ordered Sc0.25In0.25Al0.5N (P-4m2), P = 5 GPa by HSE → calculated smallest direct gap 3.356 eV
TiAg2O3 (C2/c) by r²SCAN+SOC → undoped conductivity over relaxation time (best conducting, 900 K) 0.00059 ×10¹⁸ per Ω m s, undoped conductivity over relaxation time (second, 900 K) 0.00055 ×10¹⁸ per Ω m s, undoped conductivity over relaxation time (third, 900 K) 0.00026 ×10¹⁸ per Ω m s
MgSiO3 post-perovskite by mBJ (remark: doubtful) → hole mass (harmonic mean over directions) 1.329 m_e
Ag2Cr3NbS8 (P2/m) by r²SCAN → Neel temperature 97 K, mean field temperature 142 K, Curie Weiss temperature 27 K, magnon bandwidth 35 meV, fastest magnon speed 7.8 km/s, slowest magnon speed 3.1 km/s
CuInHfSeS2 (Cmcm) by r²SCAN → calculated least direct gap with spin-orbit coupling 0.86 eV
Ca2CrSbO6 (P21/c) by r²SCAN+U → elastic constant (C46) -0.1 GPa
Mn3TiZrSi (P63mc), (21-30) slab by r²SCAN → work function 3.80 eV
Sr2RhPt3In4 (P-4m2) by r²SCAN → shear modulus 18.1 GPa, Young's modulus 50.9 GPa, Poisson ratio 0.41, density 9.57 g/cm³, hydrostatic bulk modulus 89.2 GPa, universal anisotropy index 0.24
GdNbO4(010) covered by BaSnF6(10-10) by r²SCAN+rVV10 → work of separation 0.697 J/m², shortest distance across 2.09 Å, interface dipole -0.0111 eV
WN (P63mc), +1.6% biaxial strain in the (0001) plane, other dimensions held by r²SCAN → mean distance to the nearest neighbour 2.185 Å, shortest distance from N to its first shell of neighbours 2.166 Å, longest distance from N to its first shell of neighbours 2.258 Å
amorphous silicon phosphorus lanthanum oxide (Si0.78P0.12La0.1O2.01) by r²SCAN+rVV10 (remark: a learned potential made the glass) → harmonic heat capacity (500 K) 0.830 J/(g K), harmonic heat capacity (600 K) 0.883 J/(g K)
Ni5O4(AsO4)2 (C2) by r²SCAN+U → net magnetic moment 0.11 μB per atom
Al5Ag4Ni (P3m1), biaxially strained by -3% in the (0001) plane by PET-OMat-S (machine-learned potential) → energy relative to the unstrained cell 13.59 meV/atom, mean in-plane stress, positive in tension -4.865 GPa
Fe6Zn2Al (C2/m) by r²SCAN → mean Bader charge (Fe) -0.20 e, mean Bader charge (Zn) -0.08 e, mean Bader charge (Al) 1.34 e
amorphous Sn52Zn32W16 oxide by r²SCAN+rVV10 (remark: a learned potential made the glass) → density 6.29 g/cm³
alpha-PtO2 (P-3m1) by optB86b-vdW → volume 11.7 Å³ per atom
Mg2Ag14Te9 (P-1) by r²SCAN+rVV10 shifted to the HSE06 gap → refractive index at long wavelengths 3.34, electronic permittivity 11.1, refractive index at 589 nm 3.77, birefringence at long wavelengths 0.202, birefringence at 589 nm 0.673, onset of direct absorption at 1 per μm 0.70 eV
Bi6SeO12 (R-3), (11-20) slab, terminated by Bi over O and BiO, from the bulk band edges by HSE → surface ionization energy 5.36 eV
Sn2CdSb2 (R-3m) by r²SCAN+rVV10 → shear modulus 8 GPa, Young's modulus 22 GPa
PtSi(011) contact on RbSmSe2(11-20) by r²SCAN+rVV10 with HSE06 band edges (remark: this method failed a lab check: a barrier's change between two metals on one substrate; 4f levels left out) → electron barrier 0.855 eV, hole barrier 1.66 eV
RhSrCl6 (R-3m) by MS0 → formation energy -1.28 eV per atom
Sr2Mg4InGe3 (P-4m2) by r²SCAN → colour CIELAB (L*) 71, colour CIELAB (a*) -1, colour CIELAB (b*) -8, colour CIELAB (C*) 8
CuNiYMg (F-43m), (110) slab, 11.4 Å slab by OFR2 (remark: doubtful: it includes the strain energy of another functional's geometry) → surface energy 1.16 J/m²
ScBaRbSi3O9 (P21/c), F substituting for O (F_O), 4e position (0.1, 0.71, 0.0), grown under conditions most conducive to this defect by r²SCAN with HSE06 band edges → formation energy with Fermi level at valence band top (charge +1) -3.34 eV, formation energy with Fermi level at valence band top (charge -1) 6.91 eV